Calculated properties

- La₃MnPd₁₂ [No. 123]: r2SCAN meta-GGA ΔHf -0.69 eV per atom
- Ga2Te [P42/ncm]: r²SCANh ΔHf -0.30 eV per atom